DFT results

1. In2B2PAs3 (Cm): PET-OMAD-S (machine-learned potential) elastic Debye temperature 335.5 K
2. lithium calcium silver phosphide LiCa$_2$AgP$_2$ (P-6m2, No. 187): PBEsol elastic Debye temperature 409.8 K
3. intermetallic TaIr$_2$Co (Ama2, No. 40): HSE06 elastic Debye temperature 429.6 K
4. Al5P2As2Sb (C2), on the lattice of Ga5P2As2Sb: r2SCAN elastic Debye temperature 423.6 K
5. palladium platinum silicide Pd$_5$Pt$_3$Si$_4$ (I-42m, No. 121): MACE-MPA-0 (machine-learned potential) elastic Debye temperature 280.9 K
6. intermetallic Ag$_2$Au$_6$Al (Immm, No. 71): PET-OMAD-S (machine-learned potential) elastic Debye temperature 170.1 K
7. Fe$_6$SiGe (Pm-3, No. 200), (1,1) superlattice: PBEsol elastic Debye temperature 497.8 K
8. In$_2$Ga$_2$PSbAs$_2$ (Pm, No. 6): PET-OMat-S (machine-learned potential) elastic Debye temperature 262.2 K